Calculated properties

Within r2SCAN, BaMgAg2 (space group R3m) is found to have a hyperbolic spectral bandwidth Δ(ħω) of 0.00 eV and an average imaginary part of the interband relative permittivity (800–2500 nm) of 33.